At the HSE06+BSE level, Zr3GeO8 in I-42m (pressurized to 3 GPa) shows an exciton binding energy (lowest direct state) of 0.559 eV, a lowest optically allowed excitonic transition energy of 5.600 eV and a refractive index at 589 nm including excitonic effects of 2.230.